Calculated properties

FeGaO3 (Cm)
functional: DFT (r2SCAN)
magnetic moment per formula unit: 0.00 μB

Pb2TeSe (R-3m)
functional: r²SCAN+rVV10
M_tot per f.u.: 0.00 Bohr magnetons

Cu3SnTe4 (I-42m)
functional: r²SCAN+rVV10
total spin moment: 0.00 μB/formula unit

double perovskite Ba2ZnMoO6
functional: r²SCAN+rVV10
magnetic moment per formula unit: 0.00 μB

ZrTa2C2 (R-3m)
functional: DFT (r2SCAN)
total moment μ_tot: 0.00 μB per formula unit

Mg8AlSn7As16 (I-4)
functional: HSEsol
magnetic moment: 0.00 μB/formula unit

XeO2F2 (Cmcm)
functional: r²SCAN+rVV10
total moment μ_tot: 0.00 μB per formula unit

YScSe3 (Cmcm)
functional: r²SCAN+rVV10
net magnetic moment: 0.00 μB per formula unit

NbMoF8 (Cmmm)
functional: r²SCAN+U
magnetic moment per formula unit: 0.00 μB

PtRuO4 (P21/c)
functional: DFT (r2SCAN)
magnetic moment: 0.00 μB/formula unit

CuVAsO6 (Cc)
functional: DFT (PBE)
remark: another spin order may be lower
magnetic moment per formula unit: 1.00 μB

CsAc2CuSeS3 (R3m)
functional: DFT (r2SCAN)
total magnetic moment: 0.00 μB per formula unit